Ba6As3O in Cmc21 / r2SCAN+rVV10 / phonon entropy S_ph(50 K): 96 J/(mol K) / phonon entropy S_ph(100 K): 217 J/(mol K) / phonon entropy S_ph(200 K): 370 J/(mol K) / phonon entropy S_ph(298 K): 465 J/(mol K) / phonon entropy S_ph(600 K): 637 J/(mol K) / phonon entropy S_ph(1000 K): 764 J/(mol K)
Ag3Sn with Al substituted for 1 of the 6 Sn atoms / r²SCAN / (V_compound − V_elements)/V_elements: -4.66 % / formation enthalpy ΔH_f: -0.0120 eV/atom / energy relative to the lowest-energy decomposition products: 0.0010 eV/atom
trigonal CsAgIrCl6 in #149 / r2SCAN+rVV10 / hull distance: 78 meV atom⁻¹ / E_coh: 3.21 eV/atom / total DOS at the Fermi energy: 0.99 per eV per atom / Sommerfeld parameter γ from the bare DOS at E_F: 20.97 mJ/(mol K²) / crystallographic density D_x: 3.81 g/cm3 / DFT+SOC formation energy: -1.064 eV/atom
rhombohedral FeCo in #166 / PBEsol+DMFT / Sommerfeld constant: 19.356 mJ/(mol K²)
Sr2FeAlO6 in P4/mmm / r2SCAN+U / isochoric heat capacity C_V at T = 50 K: 23 J/(mol K) / isochoric heat capacity C_V at T = 100 K: 80 J/(mol K) / isochoric heat capacity C_V at T = 200 K: 163 J/(mol K) / isochoric heat capacity C_V at T = 298 K: 201 J/(mol K) / isochoric heat capacity C_V at T = 600 K: 235 J/(mol K) / isochoric heat capacity C_V at T = 1000 K: 244 J/(mol K)
tetragonal LaCoNiAs2 in #119, uniaxial [001] strain of -3% / PBEsol+DMFT / Sommerfeld constant: 13.735 mJ/(mol K²)
monoclinic Tl2Sr3I8 in #12 / r2SCAN+rVV10 / isochoric heat capacity C_V at T = 50 K: 231 J/(mol K) / isochoric heat capacity C_V at T = 100 K: 294 J/(mol K) / isochoric heat capacity C_V at T = 200 K: 316 J/(mol K) / isochoric heat capacity C_V at T = 298 K: 320 J/(mol K) / isochoric heat capacity C_V at T = 600 K: 324 J/(mol K) / isochoric heat capacity C_V at T = 1000 K: 324 J/(mol K)
Mn4Al13Si4 in F-43m / r²SCAN / isochoric heat capacity C_V at T = 50 K: 52 J/(mol K) / isochoric heat capacity C_V at T = 100 K: 210 J/(mol K) / isochoric heat capacity C_V at T = 200 K: 391 J/(mol K) / isochoric heat capacity C_V at T = 298 K: 456 J/(mol K) / isochoric heat capacity C_V at T = 600 K: 506 J/(mol K) / isochoric heat capacity C_V at T = 1000 K: 517 J/(mol K)
La4Bi3Sb in P2/c / r2SCAN+rVV10 / hull distance: 1 meV atom⁻¹ / E_coh: 4.78 eV/atom / total DOS at the Fermi energy: 0.07 per eV per atom / Sommerfeld parameter γ from the bare DOS at E_F: 1.36 mJ/(mol K²) / crystallographic density D_x: 7.53 g/cm3 / DFT+SOC formation energy: -1.355 eV/atom
hexagonal ErAgPb in #189 / r²SCAN / isochoric heat capacity C_V at T = 50 K: 44.7 J/(mol K) / isochoric heat capacity C_V at T = 100 K: 64.5 J/(mol K) / isochoric heat capacity C_V at T = 200 K: 72.0 J/(mol K) / isochoric heat capacity C_V at T = 298 K: 73.5 J/(mol K) / isochoric heat capacity C_V at T = 600 K: 74.4 J/(mol K) / isochoric heat capacity C_V at T = 1000 K: 74.7 J/(mol K)
tetragonal Zr3C2N in #139 / r²SCAN / hull distance: 13 meV atom⁻¹ / E_coh: 7.54 eV/atom / total DOS at the Fermi energy: 0.20 per eV per atom / Sommerfeld parameter γ from the bare DOS at E_F: 2.88 mJ/(mol K²) / crystallographic density D_x: 6.77 g/cm3
tetragonal In5SnBi4 in #123 / r2SCAN+rVV10 / hull distance: 117 meV atom⁻¹ / E_coh: 2.60 eV/atom / total DOS at the Fermi energy: 0.52 per eV per atom / Sommerfeld parameter γ from the bare DOS at E_F: 12.3 mJ/(mol K²) / crystallographic density D_x: 8.85 g/cm3 / DFT+SOC formation energy: 0.079 eV/atom
hexagonal Y3ZnGa3Ge2 in #189 / r²SCAN / hull distance: 86 meV atom⁻¹ / E_coh: 4.02 eV/atom / total DOS at the Fermi energy: 0.31 per eV per atom / Sommerfeld parameter γ from the bare DOS at E_F: 6.57 mJ/(mol K²) / crystallographic density D_x: 6.34 g/cm3
hexagonal Y3Pd2AuIn3 in #189 / r²SCAN / hull distance: 32 meV atom⁻¹ / E_coh: 4.34 eV/atom / total DOS at the Fermi energy: 0.57 per eV per atom / Sommerfeld parameter γ from the bare DOS at E_F: 12.15 mJ/(mol K²) / crystallographic density D_x: 8.51 g/cm3 / DFT+SOC formation energy: -0.880 eV/atom
trigonal AgWSbO6 in #163 / r²SCAN / phonon entropy S_ph(50 K): 32.4 J/(mol K) / phonon entropy S_ph(100 K): 73.8 J/(mol K) / phonon entropy S_ph(200 K): 146.7 J/(mol K) / phonon entropy S_ph(298 K): 207.9 J/(mol K) / phonon entropy S_ph(600 K): 341.1 J/(mol K) / phonon entropy S_ph(1000 K): 450.0 J/(mol K)
tetragonal Zr4Zn3Al in #123 / r²SCAN / hull distance: 46 meV atom⁻¹ / E_coh: 4.18 eV/atom / total DOS at the Fermi energy: 0.58 per eV per atom / Sommerfeld parameter γ from the bare DOS at E_F: 10.88 mJ/(mol K²) / crystallographic density D_x: 6.58 g/cm3